Simulation summary

According to r²SCAN, Sr2La3PaN6 [No. 12] has a C44 of 45.3 GPa, a C55 of 65.6 GPa, a C66 of 58.6 GPa, a C15 of 18.3 GPa, a C25 of -11.2 GPa and a C35 of 0.2 GPa. According to GGA-PBEsol, HfZr2Cr2N5 [No. 12] has an average DOS within approximately ±0.4 eV of the Fermi level of 0.380 states/eV per atom, a spin polarization around the Fermi energy of -0.47 % and a maximum site-projected spin moment of 2.204 μ_B.